Calculations on Cu₂BeSnTe₄ (space group I4̄, No. 82) with r²SCAN+rVV10 yield a lowest optical phonon frequency ω_opt(Γ) of 58 cm-1, a frequency of the highest optical mode at the Γ point (LO–TO splitting included) of 437 cm-1 and an inverse effective dielectric constant (1/ε∞ − 1/ε_0) of 0.00788.
Calculations on SrZrSi₂O₇ (space group P2₁/c, No. 14) with r²SCAN+rVV10 yield a lowest optical phonon frequency ω_opt(Γ) of 71 cm-1 and a frequency of the highest optical mode at the Γ point (LO–TO splitting included) of 1125 cm-1.